First-principles data

Calculations on BiScSe₂ (space group R3̄m) with r2SCAN+rVV10 yield an a-axis plasma frequency of 4.98 eV, a plasma energy along the b direction of 4.98 eV, an unscreened plasma frequency along c of 0.72 eV and an ω_p (maximum over directions) of 4.98 eV.